Calculated properties

Within r2SCAN, HfTi₅N₅ (Cm, no. 8) (wavelength: 496, thickness: 10) is found to have a least plasma energy over polarisations of 3.19 eV, a ratio of the second-greatest to the greatest of the three principal plasma energies of 0.97, a reflectance at 496 nm of 65 %, a plasmonic quality −ε1/ε2 at 496 nm of 0.83, a lightness L* of 86 and a redness a* of -1.
Rh2Ir (R-3m) (wavelength: 633, thickness: 10) was studied in PBEsol, where its least plasma energy over polarisations equals 7.45 eV, its ratio of the second-greatest to the greatest of the three principal plasma energies equals 1, its reflectance at 633 nm equals 77 %, its plasmonic quality −ε1/ε2 at 633 nm equals 0.68, its lightness L* equals 91 and its redness a* equals -2.
Within PBEsol, LiCu₂Si (Fm3̄m, no. 225) (wavelength: 633, thickness: 10) is found to have a least plasma energy over polarisations of 7.69 eV, a ratio of the second-greatest to the greatest of the three principal plasma energies of 1, a width of the clear window above the lowest plasmon of 0.00 eV, a reflectance at 633 nm of 28 %, a plasmonic quality −ε1/ε2 at 633 nm of 0.20 and a lightness L* of 59.